When the Hg_Ag defect in Ca2AgIn (Fm-3m) (1/8 substitution) is calculated with r²SCAN+SOC (remark: doubtful: it includes the strain energy of another functional's geometry), the substitution energy is -0.8 eV.

We ran AM05 on the B_C defect in Mg2Rh6C (Fm-3m) (1/4 substitution) (remark: doubtful: it includes the strain energy of another functional's geometry) and found that its substitution energy is -0.6 eV.

When the S_Se defect in ordered Sb2Se0.5Te2.5 (R3m) (1/4 substitution) is calculated with DFT (LDA), the substitution energy is 0.0 eV.

We ran DFT-PBEsol on Zr substituting for Cu in Cu2Al3 (P-3m1) (1 in 18) and found that its substitution energy is 1.6 eV.

We ran r²SCAN+SOC on the Hg_Ga defect in Ni3Zn3Ga (R-3m) (1/4 substitution) and found that its substitution energy is 1.0 eV.

We ran LAK on the Ag_Al defect in alpha2-Ti3Al (1/6 substitution) (remark: doubtful: it includes the strain energy of another functional's geometry) and found that its substitution energy is 2.3 eV.

When the Sb_Si defect in zircon-type ZrSiO4 (1/6 substitution) is calculated with r²SCAN+rVV10, the substitution energy is 8.5 eV.

When Au substituting for Ti in Ti2Ag (I4/mmm) (1 in 18) is calculated with BEEF-vdW (remark: doubtful: it includes the strain energy of another functional's geometry), the substitution energy is -0.1 eV.